Computed values

Formula; Symmetry; Functional; Remark; Total magnetic moment per formula unit [μB]
CuNb2O6; P21/c; r2SCAN; the magnetic order is undecided; 0.00
Zr3ReOs2Sn3; P-62m; r2SCAN; -; 0.00
Li3Ba3Sm2ScO9; C2/c; r²SCAN+rVV10; 4f moments left out; 0.00
Sr2Mn(BO3)2; C2/m; r²SCAN+U; -; 0.00
CdTl2In; Fm-3m; r2SCAN; -; 0.00
Th10Hf5TiO32; P2; r2SCAN; -; 0.00
TlCrS2; Cm; PBE; -; 0.00
Li2Ti3Pd2AuIn3; Imm2; HSEsol; -; 0.00
Fe7Os; Im-3m; r2SCAN; -; 19.54
Hf2ZrMoSe8; C2/m; r2SCAN; not the ground state; 2.04
Pt3Bi2Se2; I213; r2SCAN; -; 0.00
Ba5Bi3O; I4/mcm; r2SCAN; -; 0.00
RbGd2F7; C2/c; PBE; -; 0.00
NaMnAs; P4/nmm; r²SCANh; -; 0.00
Au4MnCu; P2/m; r2SCAN; another spin order may be lower; 4.45
AlCrTaO6; P42nm; r²SCAN+U; -; 2.00
cubic Laves phase YCo2; -; PBE; -; 1.87
VSCl; Pmmn; r2SCAN; the magnetic order is undecided; 2.00
Zr4Os2N; Fd-3m; r2SCAN; -; 0.00
Hg8Cd3AuTe8S4; Cm; r²SCAN+rVV10; -; 0.00
MnNiSi; Cm; PBEsol; -; 0.00
LiMgBN2; I-4m2; HSE06; -; 0.00
NiHfS3; P21/m; r²SCAN+rVV10; -; 0.00
ZrVS4; P2/m; vdW-DF-C09; another spin order may be lower; 0.96